{"formula": "OsC2O2IBr", "sg": "#9", "xc": "r2SCAN+rVV10", "volume of the conventional unit cell [Å³]": 577.9, "number of atoms in the cell": 28}
{"formula": "ordered Sr2AuAs0.5P0.5", "sg": "#10", "xc": "MS1", "volume of the conventional unit cell (8 atoms) [Å³]": 262.5}
{"formula": "ordered YAl0.5Ga0.5O3", "sg": "#146", "xc": "MACE-MPA-0 (machine-learned potential)", "volume of the conventional unit cell (hexagonal axes) [Å³]": 330.2, "number of atoms in the cell": 30}
{"formula": "Pt2TlSb", "sg": "#187", "xc": "DFT-r2SCAN", "volume of the conventional unit cell [Å³]": 84.04, "number of formula units Z": 1, "volume per atom [Å³]": 21.01}